1L-SnS2/Sb(01-12) was studied in r2SCAN+rVV10 with HSE06 band edges (remark: this method failed a lab check: a barrier's change between two contacts, against spectra), where its n-SBH equals 0.227 eV and its p-SBH equals 2.236 eV.
Sn2Ca (space group R-3m) was studied in AM05 (remark: doubtful: it includes the strain energy of another functional's geometry), where its ΔE_f equals -0.47 eV atom⁻¹.
NiSr3C4 (space group C2/m) was studied in r²SCAN, where its worst-axis ρ_0λ equals 47.2 ×10⁻¹⁶ Ω m².
Within r²SCAN, Zn3Ni2Ti2 (space group R-3m) is found to have a Ti 3d contribution to N(E_F) in states per eV per Ti atom of 0.72, a Ni 3d contribution to N(E_F) in states per eV per Ni atom of 0.16 and a Zn 3d contribution to N(E_F) in states per eV per Zn atom of 0.011.
Free carriers (electrons) in MgSrB2O5 (space group P21/c) was studied in HSE06 + spin-orbit coupling, where its 300 K Seebeck coefficient when doped to 1e+18 carriers per cubic centimeter equals -403 μV K⁻¹ and its 300 K Seebeck coefficient when doped to 1e+19 carriers per cubic centimeter equals -212 μV K⁻¹.
Within r2SCAN+rVV10 with HSE06 band edges, P-6m2 TaN(10-10) on P3121 Te(10-10) (remark: this method failed a lab check: a barrier's change between two metals on one substrate) is found to have an n-SBH of 0.52 eV and a p-SBH of -0.11 eV.
Within r²SCAN, the perovskite ScErO3 (100) surface is found to have a surface energy per unit area of 1.48 J/m2.
Within r2SCAN+U, FeCaF4 (space group C2/c) is found to have an effective valence band density of states (300 K) of 2.2e+21 per cm³, an energy separation to the next valence band of the same spin of 0.00 eV and an absolute energy difference between the majority- and minority-spin VBMs of 1.83 eV.
Zr3NiAs2 (space group Pnma) was studied in r²SCAN, where its V_zz at the Ni nucleus equals -2.90 ×10²¹ V/m², its asymmetry parameter η of the Ni EFG tensor equals 0.36, its absolute value of eQV_zz/h at the nickel nucleus equals 11.3 MHz and its highest nuclear quadrupole resonance frequency of nickel equals 5.80 MHz.
FeB-type MnB was studied in r²SCAN, where its CIELAB lightness equals 80, its CIELAB a* equals -1, its color parameter b* equals 5 and its CIELAB chroma C* equals 6.
VBr2·2H2O (space group C2/m) was studied in r2SCAN+U+rVV10, where its energy separation to the next valence band of the same spin equals 0.19 eV.
Y3Al5O12(110)/KZnF3(110) was studied in r2SCAN+rVV10, where its d_min (film–substrate) equals 1.73 Å.
Within r²SCAN, Ti2Pd2In (space group P4/mbm) is found to have a magnetic moment per atom of 0.03 Bohr magnetons per atom.
Vanadium-site Rh in B2 RuV (on 1 of 16 sublattice sites) was studied in r²SCAN, where its DOS within ~0.4 eV of E_F equals 1.136 states/eV per atom.
Within r²SCAN, AuCuTi4N2 (space group P-6m2) is found to have an unscreened plasma energy of the conduction electrons of 2.79 eV, a smallest eigenvalue of the unscreened plasma frequency tensor of 1.59 eV, a lowest-energy plasmon of 13.29 eV, a solar absorptance at zero transmittance of 42 %, a visible light transmittance of a 10 nm film of 24 % and a hyperbolic spectral bandwidth Δ(ħω) of 0.00 eV.
Fe2ZrP2 (space group I4/mmm) was studied in r²SCAN, where its bulk modulus B_0 equals 203 GPa.
Within r²SCAN, kesterite ZnCu2SiSe4 (temperature: 300 K) is found to have a lattice thermal conductivity κ_L of an individual 100 nm crystallite along the a axis of 2.3 W/(m K), a grain-interior phonon thermal conductivity parallel to b at 100 nm grain size of 2.3 W/(m K) and a grain-interior phonon thermal conductivity parallel to c at 100 nm grain size of 2.1 W/(m K).
Within r²SCAN, Li4BeN2 (space group R-3m) is found to have a V_zz at the Be nucleus of -1.73 ×10²¹ V/m², an asymmetry parameter η of the Be EFG tensor of 0.00, an absolute value of eQV_zz/h at the beryllium nucleus of 2.22 MHz, a highest nuclear quadrupole resonance frequency of beryllium of 1.11 MHz, a V_zz at the N nucleus of -0.98 ×10²¹ V/m² and an asymmetry parameter η of the N EFG tensor of 0.00.
A neutral vacancy on the Nb sublattice in GaNb2C (space group R-3m) (supercell size: 28 atoms) was studied in GGA-PBEsol, where its DOS within ~0.4 eV of E_F equals 0.414 states/eV per atom.
Within r2SCAN+U, Cu3TiF8 (space group P1) is found to have a V_zz at the Ti nucleus of -2.04 ×10²¹ V/m², an asymmetry parameter η of the Ti EFG tensor of 0.77, an absolute value of eQV_zz/h at the titanium nucleus of 12.2 MHz and a highest nuclear quadrupole resonance frequency of titanium of 2.45 MHz.
N-site F in rock salt YN (on 1 of 16 sublattice sites) was studied in HSE, where its calculated width of the largest electronic gap close to E_F equals 1.096 eV and its calculated energy gap between occupied and unoccupied states equals 0.000 eV. As measured, undoped YN (Fm-3m) has a band gap of 1.5 eV.
Within r²SCAN, Fr3At2IBr3Cl3 (space group Cm) is found to have a calculated E_g (direct) of 2.235 eV.
Ca2Bi2O5 (space group P-1) was studied in r²SCAN, where its calculated band gap equals 3.09 eV.
Nb2Cs3Br9 (space group P63/mmc) was studied in r2SCAN+rVV10, where its largest sphere-integrated spin magnetisation equals 0.60 μB and its ΔE (lowest non-altermagnetic order minus lowest altermagnetic order) equals -175 meV per magnetic atom.
Within HSE06 + spin-orbit coupling, free holes in cubic perovskite SrSiO3 is found to have a 900 K Seebeck coefficient when doped to 1e+18 carriers per cubic centimeter of 824 μV K⁻¹, a 900 K Seebeck coefficient when doped to 1e+19 carriers per cubic centimeter of 626 μV K⁻¹, a 900 K Seebeck coefficient when doped to 1e+20 carriers per cubic centimeter of 428 μV K⁻¹ and a 900 K Seebeck coefficient when doped to 1e+21 carriers per cubic centimeter of 233 μV K⁻¹.
Sc2SeTe2 (space group R-3m) (+0.75% shear strain between [1-100] and [11-20]) was studied in r2SCAN+rVV10, where its average nearest-neighbor distance equals 2.823 Å, its shortest Sc–neighbor distance in the first coordination shell equals 2.815 Å and its maximum distance from Sc to its first-shell neighbors equals 2.874 Å.
Co3Fe (space group P-1) was studied in r²SCAN, where its bulk modulus B_0 equals 201 GPa.
Al2CdSiP4 (space group I-4) was studied in r2SCAN+rVV10, where its ΔE_f equals -0.47 eV atom⁻¹.
PuPb4Te5 (space group I4/mmm) was studied in r2SCAN+rVV10, where its closest Pb–Te contact distance equals 3.22 Å and its closest Pu–Te contact distance equals 3.22 Å.
RaCoTeO6 (space group C2) was studied in r2SCAN+U, where its T_N equals 3.8 K, its MFA critical temperature T_c equals 5.5 K, its θ_CW equals -3.5 K, its energy span of the magnon dispersion equals 3.5 meV, its maximum spin-wave velocity equals 1.5 km s⁻¹ and its spin-wave velocity along the slowest direction equals 0.66 km s⁻¹.
Within r2SCAN + spin-orbit coupling, Sn2CaSe3 (space group Immm) (remark: The undoped crystal's own electrons and holes change the coefficient by 10 μV/K or more up to 10¹⁹ per cm³ at 900 K, and the second set's often at heavier doping and lower temperature too. Those values hang on the gap, and on giving electrons and holes the same relaxation time. r2SCAN usually makes a gap too narrow. HSE06 gives these bands a gap of 0.72 eV) is found to have a relaxation-time-normalized electrical conductivity of the undoped crystal parallel to the c axis at 300 K of 1.6e-05 ×10¹⁸ per Ω m s, a relaxation-time-normalized electrical conductivity of the undoped crystal parallel to the c axis at 600 K of 0.011 ×10¹⁸ per Ω m s and a relaxation-time-normalized electrical conductivity of the undoped crystal parallel to the c axis at 900 K of 0.12 ×10¹⁸ per Ω m s.
RaHf (space group P4/nmm) was studied in r2SCAN+D4, where its V/N equals 37.0 A^3/atom.